DFT results

At the r²SCAN level, V3Ir on GaN(0001) shows an interfacial energy γ of 1.75 J/m².

According to r²SCAN, a Sr contact to CdS(10-10) has an interfacial energy γ of -4.35 J/m².

At the r²SCAN level, VRh3 on ZnO(000-1) shows an interfacial energy γ of 1.44 J/m².

At the r²SCAN level, an OsO2 contact to diamond(001) shows an interfacial energy γ of 2.48 J/m².

At the r²SCAN level, a ScGe contact to AlGaN2(10-10) shows an interfacial energy γ of 0.88 J/m².

At the r²SCAN level, Au on AlGaN2(000-1) shows an interfacial energy γ of 1.63 J/m².

At the r²SCAN level, a Mo2B contact to ZnTe(001) shows an interfacial energy γ of 1.70 J/m².

According to r²SCAN, an YRh2 contact to BeTe(001) has an interfacial energy γ of 0.00 J/m².